Computed values

Within MACE-MPA-0 (machine-learned potential), CuAuPtFe in I-4m2 (remark: without LO-TO splitting) is found to have a highest phonon wavenumber at q = 0 (without LO–TO splitting) of 201 cm⁻¹.
Within r2SCAN+rVV10, MnGe2Se4 in Cm is found to have a bulk modulus B_0 of 36 GPa.